{"formula": "triclinic C14H12Cl2OS", "sg": "P1, no. 1", "xc": "r2SCAN+rVV10", "volume [Å³ per atom]": 10.8}
{"formula": "Mo5Ni2", "sg": "C2/m", "xc": "PBEsol", "volume [Å³ per atom]": 14.1}
{"formula": "tetragonal MgInAlS4", "sg": "I-4, no. 82", "xc": "r2SCAN", "volume [Å³ per atom]": 23.6}
{"formula": "Rh1.5Co0.5Si", "sg": "Pnma, no. 62", "case": "random solid solution", "xc": "r2SCAN", "volume [Å³ per atom]": 12.7}
{"formula": "monoclinic RbSnInBr2Cl4", "sg": "C2, no. 5", "xc": "HSE06", "volume [Å³ per atom]": 36.3}
{"formula": "monoclinic Ir2Zn3Sn5", "sg": "C2/c, no. 15", "case": "spin-unpolarized", "xc": "r2SCAN", "volume [Å³ per atom]": 21.0}
{"formula": "orthorhombic Nb5Mo", "sg": "Cmmm, no. 65", "xc": "r2SCAN", "volume [Å³ per atom]": 17.6}
{"formula": "tetragonal SrCu6Sb2", "sg": "P4/mmm, no. 123", "xc": "r2SCAN", "volume [Å³ per atom]": 18.2}